Simulation summary

When Zn2Al2S5 in C2 is calculated with r²SCAN, harmonic, the vibrational entropy at 298 K by r2SCAN is 232.2 J/(mol K).
We ran DFT (PBEsol) on NiAl₅ in C2/m and found that its lowest optical phonon at the zone centre (negative if imaginary) is 114.0 cm⁻¹, its mean linear thermal expansion coefficient at 300 K is 18.39 10⁻⁶/K, its mean Grüneisen parameter at 300 K is 2.287, its heat capacity at constant pressure at 300 K is 141.60 J/(mol K) and its entropy at 298.15 K is 166.14 J/(mol K).
When Heusler MgNi₂In is calculated with DFT (r2SCAN), the energy above hull is 15 meV/atom, the cohesive energy is 3.54 eV/atom, the states at Fermi level is 0.57 per eV per atom, the unenhanced Sommerfeld coefficient is 5.36 mJ/(mol K²) and the density is 7.44 g/cm³.
We ran DFT (r2SCAN) on Sr₃ZnAl₃Ge₂ in P6̄2m and found that its energy above hull is 109 meV/atom, its cohesive energy is 3.23 eV/atom, its states at Fermi level is 0.33 per eV per atom, its unenhanced Sommerfeld coefficient is 7.02 mJ/(mol K²) and its density is 4.32 g/cm³.
When YMg3Rh in P21/m is calculated with DFT (r2SCAN), the energy above hull is 20 meV/atom, the cohesive energy is 3.32 eV/atom, the states at Fermi level is 0.43 per eV per atom, the unenhanced Sommerfeld coefficient is 5.10 mJ/(mol K²) and the density is 4.03 g/cm³.
We ran PBEsol+DMFT on the Pt₃Pd (0001) surface in P6₃/mmc (4.6 Å film) and found that its electronic heat capacity coefficient γ is 14.072 mJ/(mol K²).
When Ti₃Si₂ in P4/mbm is calculated with DFT (r2SCAN), the energy above hull is 13 meV/atom, the cohesive energy is 5.47 eV/atom, the states at Fermi level is 0.75 per eV per atom, the unenhanced Sommerfeld coefficient is 8.80 mJ/(mol K²) and the density is 4.38 g/cm³.
When Co₄Zn in I4/m (at 8 GPa) is calculated with PBEsol+DMFT, the electronic heat capacity coefficient γ is 54.80 mJ/(mol K²).
We ran r²SCAN+rVV10 on amorphous Si66Al12P12Y10 oxide (remark: a learned potential made the glass) and found that its vibrational entropy at 300 K is 1.78 k_B per atom and its zero-point energy is 100 meV/atom.
We ran PBEsol+DMFT on CoPd in P3m1 and found that its electronic heat capacity coefficient γ is 39.74 mJ/(mol K²).
When MoMnFeAl in F4̄3m is calculated with PBEsol+DMFT, the electronic heat capacity coefficient γ is 2.672 mJ/(mol K²).
We ran DFT (r2SCAN) on A15 Nb₃Ir and found that its isochoric heat capacity (50 K) is 26.0 J/(mol K), its isochoric heat capacity (100 K) is 63.6 J/(mol K), its isochoric heat capacity (200 K) is 88.0 J/(mol K), its isochoric heat capacity (298 K) is 94.0 J/(mol K), its isochoric heat capacity (600 K) is 98.4 J/(mol K) and its isochoric heat capacity (1000 K) is 99.2 J/(mol K).
When Ta₄Ru₃ in P6/mmm is calculated with PBEsol+DMFT, the electronic heat capacity coefficient γ is 30.051 mJ/(mol K²).
When GaAl2Te3 in C2/m is calculated with r²SCAN+rVV10, the vibrational entropy (50 K) is 37.8 J/(mol K), the vibrational entropy (100 K) is 90.0 J/(mol K), the vibrational entropy (200 K) is 169.2 J/(mol K), the vibrational entropy (298 K) is 222.6 J/(mol K), the vibrational entropy (600 K) is 323.4 J/(mol K) and the vibrational entropy (1000 K) is 398.4 J/(mol K).
When the Ta₃Mo (1 0 0) surface in C2/m (4.6 Å film) is calculated with PBEsol+DMFT, the electronic heat capacity coefficient γ is 13.904 mJ/(mol K²).
We ran DFT (r2SCAN) on Mg₄Hf in I4/mmm and found that its energy above hull is 56 meV/atom, its cohesive energy is 2.59 eV/atom, its states at Fermi level is 0.47 per eV per atom, its unenhanced Sommerfeld coefficient is 5.55 mJ/(mol K²), its density is 4.17 g/cm³ and its formation energy with spin-orbit coupling is 0.054 eV/atom.
We ran DFT (r2SCAN) on Mn₄Si₇ in P4̄c2 and found that its isochoric heat capacity (50 K) is 20 J/(mol K), its isochoric heat capacity (100 K) is 79 J/(mol K), its isochoric heat capacity (200 K) is 179 J/(mol K), its isochoric heat capacity (298 K) is 223 J/(mol K), its isochoric heat capacity (600 K) is 260 J/(mol K) and its isochoric heat capacity (1000 K) is 270 J/(mol K).
Measurements on V7S8 (eliopoulosite, P3221) find a density of 4.545 g/cm³ (single crystal, from empirical formula with minor Ni, Fe, Co, Mo, X-ray density). We ran DFT (r2SCAN) on V₇S₈ in C2 and found that its energy above hull is 23 meV/atom, its cohesive energy is 5.04 eV/atom, its states at Fermi level is 0.78 per eV per atom, its unenhanced Sommerfeld coefficient is 27.6 mJ/(mol K²) and its density is 4.21 g/cm³.
When La₂Ni₂Al in Immm is calculated with PBEsol+DMFT, the electronic heat capacity coefficient γ is 10.985 mJ/(mol K²).
When glassy Zr₇₃Co₂₇ is calculated with DFT (r2SCAN) (remark: a learned potential made the glass), the vibrational entropy at 300 K is 4.57 k_B per atom and the zero-point energy is 25.6 meV/atom.
When Sc₃InAl₂ in P4/mmm is calculated with DFT (r2SCAN), the energy above hull is 8 meV/atom, the cohesive energy is 4.11 eV/atom, the states at Fermi level is 0.49 per eV per atom, the unenhanced Sommerfeld coefficient is 6.96 mJ/(mol K²) and the density is 4.14 g/cm³.
We ran DFT (r2SCAN) on BeZnSn2As4 in I-4 and found that its isochoric heat capacity (50 K) is 56.8 J/(mol K), its isochoric heat capacity (100 K) is 116.0 J/(mol K), its isochoric heat capacity (200 K) is 165.6 J/(mol K), its isochoric heat capacity (298 K) is 181.6 J/(mol K), its isochoric heat capacity (600 K) is 194.4 J/(mol K) and its isochoric heat capacity (1000 K) is 197.6 J/(mol K).
When TiRuRhAl in F-43m is calculated with DFT (PBEsol), the lowest optical phonon at the zone centre (negative if imaginary) is 236.7 cm⁻¹, the mean linear thermal expansion coefficient at 300 K is 6.959 10⁻⁶/K, the mean Grüneisen parameter at 300 K is 1.754, the heat capacity at constant pressure at 300 K is 90.28 J/(mol K) and the entropy at 298.15 K is 98.24 J/(mol K).
When SrMgCuGe₂ in I4̄m2 is calculated with DFT (r2SCAN), the energy above hull is 34 meV/atom, the cohesive energy is 3.48 eV/atom, the states at Fermi level is 0.23 per eV per atom, the unenhanced Sommerfeld coefficient is 2.70 mJ/(mol K²) and the density is 5.17 g/cm³.